Calculated properties

Pb₄SSe₂Te in P4/mmm, #123 | LDA | unit-cell volume 224.4 Å³ | number of formula units Z 1
Cs2CdHgF6 in Fm-3m | PET-MAD-S 1.6 (machine-learned potential) | volume of the conventional unit cell (40 atoms) 743.2 Å³ | volume per atom 18.58 Å³
Hf-Hg-Bi compound Hf₆HgBi₂ in P6̄2m, #189 | HSE06 | conventional cell volume (Z = 1) 204.0 Å³
Ga₄CdSb₄Se in R3m, #160 | PET-MAD-S 1.6 (machine-learned potential) | unit cell volume (hexagonal axes, 30 atoms) 867.7 Å³
AlB2-type manganese diboride in P6/mmm, #191 | LAK | conventional cell volume 24.66 Å³ | number of atoms in the cell 3
CuS (cupric sulfide) in F4̄3m, #216 | MACE-MPA-0 (machine-learned potential) | volume of the conventional unit cell 144.1 Å³ | number of formula units Z 4
Al₄In₂AsP₃Sb₂ in C2, #5 | HSE06 | unit cell volume 605.0 Å³ | number of formula units Z 2
Mg-Sc-Pt compound MgScPt in Pnma, #62 | r²SCAN+SOC | cell volume V 226.4 Å³ | number of atoms in the cell 12
Fe3Ni20B6 in Fm-3m | PBE | unit cell volume (116 atoms) 1139 Å³
colquiriite-type GaCaLiF₆ | PBE | cell volume V (Z = 2) 228.1 Å³ | volume per atom 12.67 Å³
Co-Ti-Al compound Co₄TiAl₃ in Im3̄m, #229 | PBE | unit-cell volume (Z = 2) 192.6 Å³ | volume per atom 12.04 Å³
PdSeS in Pca2₁, #29 | rev-vdW-DF2 | volume of the conventional unit cell (12 atoms) 242.5 Å³
ZnSnS₂ (zinc tin sulfide) in Pmc2₁, #26 | r²SCAN+rVV10 | unit cell volume 203.5 Å³ | number of atoms in the cell 8 | volume per atom 25.44 Å³
ScNiO3 in P4mm | LDA | unit cell volume 50.17 Å³ | number of atoms in the cell 5
Ti-Fe-Pb compound Ti₂Fe₂Pb in P4/mbm, #127 | PBE | unit cell volume (Z = 2) 159.8 Å³ | volume per atom 15.98 Å³
BaSrNiWO6 in F-43m | PBE | unit cell volume 523.7 Å³ | number of formula units Z 4
NaMoSO in R3m | PET-OMAD-S (machine-learned potential) | unit-cell volume (hexagonal axes, 12 atoms) 160.0 Å³ | volume per atom 13.34 Å³
CsRb₂CoO₄ (cesium rubidium cobalt oxide) in I4̄m2, #119 | HSE06 | volume of the unit cell (Z = 2) 337.2 Å³ | volume per atom 21.07 Å³
MoWSe₄ (molybdenum tungsten selenide) in P6̄m2, #187 | PBE+D3(BJ) | conventional cell volume 118.4 Å³ | number of formula units Z 1 | volume per atom 19.74 Å³
Ru₃Ge (ruthenium germanide) in P6₃/mmc, #194 | r2SCAN | cell volume (8 atoms) 110.8 Å³ | volume per atom 13.85 Å³
Ni-Zn-Pb compound Ni₂ZnPb in Fm3̄m, #225 | PBEsol | volume of the unit cell (16 atoms) 226.6 Å³
HfFe6Sn6 in P6/mmm | r2SCAN | volume of the unit cell (13 atoms) 221.5 Å³
C₁₈H₁₀Cl₂As₂ in P2₁/c, #14 | r²SCAN+D3(BJ) | conventional cell volume 789.7 Å³ | number of formula units Z 2 | volume per atom 12.34 Å³
Ti₃InN₄ (titanium indium nitride) in Pm3̄m, #221 | PET-MAD-S 1.6 (machine-learned potential) | unit-cell volume 82.88 Å³ | number of atoms in the cell 8